crystal	space group	case	method	remark	result	lab value
CsFePuCl$_6$	C2	-	r2SCAN+U+rVV10	-	magnetization 0.038 T	-
Ba$_2$CaPd$_3$Bi$_4$	P-4m2	-	r2SCAN+rVV10	-	real permittivity ε′ at 633 nm 3.4; optical dielectric constant (imaginary part, 633 nm) 8.4	-
YbRuS3	Pnma	-	GGA-PBEsol	doubtful: the cells may be in different spin or electronic states, so their differences needn't come from the stated change	density of states N(E) averaged over approximately E$_F$ ± 0.4 eV 2.214 states/eV per atom	-
C$_3$H$_6$N$_4$O	P2$_1$/c	-	r2SCAN+rVV10	-	C 2p PDOS per atom integrated over occupied states 2.8; occupied C 2p band centre relative to the VBM -4.95 eV; H 1s PDOS per atom integrated over occupied states 0.7; occupied H 1s band centre relative to the VBM -5.27 eV; O 2p PDOS per atom integrated over occupied states 4.8; occupied O 2p band centre relative to the VBM -2.75 eV	-
melt-quenched amorphous Si$_{0.3333}$O$_{0.6667}$	-	molybdenum incorporated on the silicon site (MoSi), ⟨…⟩ over sites	HSE06 hybrid DFT	this method failed its lab check; a learned potential made the glass; HSE06 spreads holes too much in silica	(2+/+) level relative to the valence band maximum 1.39 eV; (2+/+) level's depth below the conduction band minimum 6.10 eV; (+/0) level relative to the valence band maximum 3.32 eV; (+/0) level's depth below the conduction band minimum 4.17 eV; (0/-) level relative to the valence band maximum 5.83 eV; (0/-) level's depth below the conduction band minimum 1.67 eV	-
Zr4RuCu	Cmmm	+1% biaxial strain in the (100) plane, other dimensions held	PET-OMAD-S (machine-learned potential)	without LO-TO splitting	highest-frequency Γ mode without LO–TO splitting 213 cm-1	-
Ti$_2$Mn$_2$Co$_2$GeSi	P-4m2	-	r2SCAN meta-GGA	-	C$_{11}$ 421 GPa; C$_{12}$ 136 GPa; C$_{13}$ 134 GPa; C$_{33}$ 422 GPa; C$_{44}$ 143 GPa; C$_{66}$ 146 GPa	-
melt-quenched amorphous Hf$_{0.51}$Ta$_{0.49}$O$_{2.245}$	-	-	r2SCAN with HSE06's shift	a learned potential made the glass	theoretical E$_g$ (Tauc) 4.729 eV; RI at 633 nm 2.135	-
AlGeSe	R-3m	-	r2SCAN0	-	theoretical lowest direct band-gap energy E$_{dir}$ 2.380 eV	-
P-3m1 Ba3MgNb2O9(0001) on R3m MoS2(0001)	-	-	r2SCAN+rVV10	-	W$_{sep}$ 0.502 J/m^2; shortest nearest-neighbour distance across the interface 2.81 Å; dipole-induced potential shift at the interface -0.878 eV	-
RbSnVCl$_6$	P312	-	r2SCAN+SOC	-	spin-only magnetisation 0.08 T	-
AlCrO$_3$	R-3	-	r2SCAN meta-GGA	-	calculated density 4.64 g/cm^3; ΔE vs. competing phases 17 meV/atom; cohesive energy 5.98 eV/atom	-
Cd4S3Te	P-4m2	-	GGA-PBEsol	-	average volume per atom 26.8 A^3/atom	-
AgCd$_2$InS$_4$	I-42m	silver vacancy (VAg)	r2SCAN+rVV10 with HSE06 band edges	-	(0/-) level relative to the valence band maximum 0.10 eV; (0/-) level's depth below the conduction band minimum 1.66 eV	-
LuOs$_2$Al$_{10}$	Cmcm	(010) surface plane	r2SCAN meta-GGA	-	surface energy σ 1.56 J/m^2	-
LiZn2GaS4	I-42m	at 5 GPa	GGA-PBEsol	-	wavenumber of the lowest-lying optical phonon at the Brillouin zone centre (negative if imaginary) 90.46 cm-1; orientationally averaged electronic relative permittivity ε$_r$,∞ 5.655; long-wavelength index of refraction (isotropic average) 2.378; signed birefringence (n$_ε$ − n$_ω$) 0.025	-
Hf$_4$Nb$_4$NiPd$_3$	I4mm	-	r2SCAN meta-GGA	-	calculated density 11.39 g/cm^3; mean nearest-neighbour (NN) spacing 2.732 Å; unit cell dimension a 4.805 Å; lattice parameter c 18.49 Å; mean Pd–neighbor distance (14 nearest neighbors) 3.006 Å; mean Ni–neighbor distance (14 nearest neighbors) 2.996 Å	-
Sr$_4$Pd$_2$Pt	R-3m	-	r2SCAN meta-GGA	-	C$_{abs}$/V of a small sphere in water (400–700 nm) 26 μm²/μm³; C$_{abs}$/V of a small sphere in water (700–1350 nm) 9.5 μm²/μm³	-
BaMgBiF	P4/nmm	(100) surface, ending in BaMgBiF over BaMgBiF	r2SCAN+rVV10	-	theoretical surface band gap 1.13 eV	-
MgTe	Pmmn	at T = 300 K	r2SCAN+rVV10	-	median phonon group velocity (heat-carrying modes, minimum-κ direction) 0.80 km s⁻¹; κ-weighted median phonon lifetime for transport along the least conductive direction 20 ps	-
Ba$_7$CuAl$_{17}$Se$_{32}$	P1	-	r2SCANh	-	formation energy per atom -1.45 eV/atom	-
Hg$_2$NbF$_6$	P-31m	-	r2SCAN+rVV10	-	average net Bader charge per Hg atom 0.47 e; average net Bader charge per Nb atom 3.16 e; average net Bader charge per F atom -0.68 e	-
KHgScCl$_6$	P-31c	-	r2SCAN+rVV10	-	average Bader volume per K atom 21.6 Å3; average Bader volume per Hg atom 19.8 Å3; average Bader volume per Sc atom 9.7 Å3; average Bader volume per Cl atom 33.3 Å3	-
EuNi$_5$In	R-3m	-	r2SCAN meta-GGA	-	net magnetic moment μ 0.75 μB per atom	-
SnNb2O6	C2/c	(100) surface, ending in half a plane of Sn over O	r2SCAN meta-GGA	-	direction-averaged surface stress (tensile positive) -0.2 N/m	-
W	-	-	r2SCAN meta-GGA	-	bulk modulus 321 GPa	bulk modulus = 311 GPa (bcc, single crystal, 300 K, adiabatic)
ScAlSi	Pnma	-	r2SCAN meta-GGA	-	unscreened Drude plasma energy 2.97 eV; smallest principal Drude plasma energy ħω_p 2.45 eV; energy of the lowest plasmon mode 16.28 eV; absorptance averaged over the solar spectrum in the opaque limit 43 %; fraction of daylight transmitted by a 10-nm-thick film 23 %; width of the photon-energy range with hyperbolic dispersion 0.00 eV	-
FePt$_3$Pd$_{12}$	P4/mmm	-	GGA-PBEsol	-	density of states N(E) averaged over approximately E$_F$ ± 0.4 eV 1.422 states/eV per atom; degree of spin polarisation around E$_F$ -7.86 %; maximum local spin moment 3.260 μ_B	-
Heusler Rh$_2$CuSn	Fm-3m	(100) surface plane, a half-occupied layer of CuSn termination above 2 Rh	r2SCAN meta-GGA	-	surface energy σ 2.21 J/m^2	-
MgSc$_2$Zn	Fm-3m	-	GGA-PBEsol	-	wavenumber of the lowest-lying optical phonon at the Brillouin zone centre (negative if imaginary) 128.9 cm-1; electron-phonon coupling strength λ 0.282; conduction-electron mean free path at 300 K 3.568 nm	-
Ba$_2$Ti$_2$Fe$_2$As$_4$O	I4/mmm	-	r2SCAN meta-GGA	-	formation energy per atom -1.30 eV/atom	-
CdGa$_2$SiAs$_4$	I-42m	-	r2SCAN meta-GGA	-	m$_e$* 0.06 m_0	-